crystal  symmetry  functional  result
TaCu2Al  P4/mmm  HSE06  DOS within ~0.4 eV of EF 0.383 states/eV per atom
Hf5Ti2In5  C2/m  r²SCAN  number of 5p electrons per indium atom in filled states 2.3; mean energy of the filled indium 5p states measured from the Fermi level -3.16 eV
TaFePt6  P4/mmm  r²SCAN  ΔHf -0.6 eV per atom
Cs2CdFe(CN)6  Fm-3m  r²SCAN  number of 2p electrons per carbon atom in filled states 2.5; centre of gravity of the occupied C 2p states with respect to the top of the valence band -3.88 eV; number of 2p electrons per nitrogen atom in filled states 3.8; centre of gravity of the occupied N 2p states with respect to the top of the valence band -3.55 eV